DFT results

When Ti4Ag7Ga5 (P4/mmm) is calculated with r2SCAN+rVV10, the conventional cell volume is 256.0 Å³ and the number of formula units Z is 1. We ran r²SCAN on BaMn2NP (Cmcm) (remark: not the ground state; doubtful: it relaxed to a cell whose proportions differ from the given one's by over 8%) and found that its unit-cell volume (Z = 4) is 380.8 Å³. We ran r²SCAN on Ca3Ce2TiAs6 (C2/m) and found that its unit cell volume (Z = 2) is 595.9 Å³. We ran r²SCAN on CaNi4SiP2 (P4/mmm) and found that its unit-cell volume is 106.7 Å³ and its number of formula units Z is 1. We ran PET-OMAD-S (machine-learned potential) on ordered GaP0.6As0.4 (R3m) and found that its volume of the conventional unit cell (hexagonal axes) is 633.4 Å³ and its number of atoms in the cell is 30. When Si3GeN4O2 (P1) is calculated with PBE, the unit-cell volume is 126.4 Å³, the number of formula units Z is 1 and the volume per atom is 12.64 Å³. We ran MACE-MPA-0 (machine-learned potential) on the Ag-Cu-Al compound AgCuAl (I4mm) and found that its cell volume V is 88.35 Å³ and its number of formula units Z is 2. When Ba4Sn2SeS7 (P1) is calculated with GAM, the volume of the conventional unit cell is 453.8 Å³ and the number of formula units Z is 1. We ran PBE on Ti3Sb (Pm-3n) and found that its volume of the unit cell is 142.2 Å³ and its number of formula units Z is 2. We ran r²SCAN on barium monoferrite (BaFe2S4) (I4/m) and found that its unit cell volume (Z = 2) is 321.4 Å³. When MgMn3TiO8 (magnesium manganese titanium oxide) (Cm) is calculated with r2SCAN+U, the conventional cell volume (26 atoms) is 293.8 Å³. We ran PET-OMat-S+D3(BJ) (machine-learned potential) on wurtzite aluminium arsenide and found that its unit cell volume is 91.02 Å³ and its number of formula units Z is 2. When the Ti-Ag compound TiAg (P-3m1) is calculated with PET-OMAD-S (machine-learned potential), the volume of the conventional unit cell (4 atoms) is 66.63 Å³. When K2InScI6 (R3) is calculated with r²SCAN, the unit-cell volume (hexagonal axes) is 1343 Å³, the number of atoms in the cell is 30 and the volume per atom is 44.78 Å³. We ran MACE-MPA-0+D3(BJ) (machine-learned potential) on TeSe3O8 (Ama2) and found that its unit cell volume is 735.3 Å³ and its number of atoms in the cell is 48. We ran r²SCAN on the W-Cr-Cu compound W2CrCu3 (P1) and found that its volume of the conventional unit cell is 1048 Å³ and its number of formula units Z is 13.